First-principles data

InAlSb2 (space group Pmn21) by DFT-r2SCAN → density 4.977 g/cm³, mean distance to the nearest neighbour 2.708 Å, lattice constant a 4.486 Å, lattice constant b 7.772 Å, lattice constant c 7.375 Å
NaZnRhF6 (space group #163) by r2SCAN shifted to the HSE06 gap → refractive index at 589 nm (across c) 1.58, refractive index at 589 nm (along c) 1.53
elpasolite Cs2AgBiBr6 by r2SCAN+rVV10 → nearest neighbours (Ag–Br) 2.78 Å, nearest neighbours (Bi–Br) 2.84 Å, nearest neighbours (Cs–Br) 3.97 Å
SrRh2IrGa4 (space group #166) by DFT-r2SCAN → nearest neighbours (Ir–Ga) 2.56 Å, nearest neighbours (Rh–Ga) 2.56 Å, nearest neighbours (Sr–Ga) 3.21 Å
Sr5Co2N4 (space group #130) by DFT-r2SCAN → shear modulus 28.4 GPa, Young's modulus 73.2 GPa, Poisson ratio 0.29, density 4.39 g/cm³, hydrostatic bulk modulus 58.0 GPa, universal anisotropy index 0.07
β-SiC, Ni substituting for Si by DD-RSH-CAM → emission width at 300 K (electron capture at charge 0) 0.33 eV
81HfO2-19Lu2O3 glass (mol%) by r2SCAN with HSE06's shift (remark: a learned potential made the glass) → theoretical Tauc gap 5.467 eV, refractive index at 633 nm 2.054
ZrO2(001) [P4_2/nmc] grown on Si2N2O(110) [Cmc2_1] by r2SCAN+rVV10 → work of separation 2.65 J/m², shortest distance across 1.66 Å, interface dipole -0.45 eV
matlockite-type BaFI (space group #129), (100) surface plane, 9.2-Å-thick slab by PBEsol+D3 → surface ionization energy 4.99 eV
Co3PdGa4 (space group #47) by DFT-r2SCAN → resistivity times mean free path along worst axis 33.1 ×10⁻¹⁶ Ω m²
Li2WO3(TeO3) (space group #14) by DFT-r2SCAN → hole Frohlich coupling 4.04, hole polaron binding 260 meV, mean longitudinal polar phonon 61 meV
C5H4N2O3Te2 (space group #2) by r2SCAN+D3(BJ)-ATM → energy of formation -0.28 eV/atom
InMoO4F (space group C2/m), -1.5% uniaxial strain along [001] by r2SCAN+rVV10 (remark: doubtful: it relaxed to a cell whose proportions differ from the given one's by over 8%) → volume 15.8 Å³/atom
devitrite (Na2Ca3Si6O16), interstitial H atom, Δμ at the growth limit of lowest defect ΔH_f by r2SCAN with HSE06 band edges → formation energy with Fermi level in mid gap 1.45 eV
L12 Mn3Ge, -1.2% axial strain in the [001] direction by DFT-HSE06 (remark: doubtful; without LO-TO splitting) → top optical phonon 228 cm-1
RuRh3Zn2 (space group #123) by DFT-r2SCAN → states at the Fermi level per eV per atom of its element (Ru 4d) 1.00, states at the Fermi level per eV per atom of its element (Rh 4d) 0.71, states at the Fermi level per eV per atom of its element (Zn 3d) 0.017
Na2HgO2 (space group #139), (211) surface plane by r2SCAN+rVV10 → surface energy 0.55 J/m2
RbMoO3(IO3) (space group #33) by DFT-r2SCAN → elastic constant (C44) 21.9 GPa, elastic constant (C55) 16.0 GPa, elastic constant (C66) 10.8 GPa
Ba2Cu4InGe3 (space group P-4m2) by DFT-r2SCAN → absorption of a small sphere in water (400 to 700 nm) 23 μm²/μm³, absorption of a small sphere in water (700 to 1350 nm) 6.9 μm²/μm³
K3PmSb2Te6 (space group #12) by r2SCAN+rVV10 (remark: 4f levels left out) → energy above hull 6 meV/atom, density 4.94 g/cm³, formation energy with spin-orbit coupling -0.947 eV/atom
TiCoSi (space group #186) by DFT-PBEsol → density of states within about 0.2 eV of the Fermi level 0.928 states/eV per atom, shear modulus (Hill average) 83.41 GPa, Young's modulus (Hill average) 217.2 GPa, elastic constant C11 335.3 GPa, elastic constant C12 155.9 GPa, elastic constant C13 122.0 GPa
Ag3PS4 (space group P-43m), +1% biaxial strain in the (111) plane by DFT-HSE06 → lattice constant a 5.637 Å, density 4.477 g/cm³, mean distance to the nearest neighbour 2.252 Å, shortest distance from Ag to its first shell of neighbours 2.572 Å, longest distance from Ag to its first shell of neighbours 2.609 Å, strain normal to the (111) plane -1.097 %
Na3CrH6 (space group #148) by DFT-r2SCAN → quadrupole coupling size (H) 0.056 MHz, highest NQR line (H) 0.043 MHz
alpha-ZnP2, n-type carriers by r2SCAN + spin-orbit coupling → Seebeck coefficient at 900 K (doping 1e+18 per cm³) -668 μV/K, Seebeck coefficient at 900 K (doping 1e+19 per cm³) -470 μV/K, Seebeck coefficient at 900 K (doping 1e+20 per cm³) -276 μV/K, Seebeck coefficient at 900 K (doping 1e+21 per cm³) -120 μV/K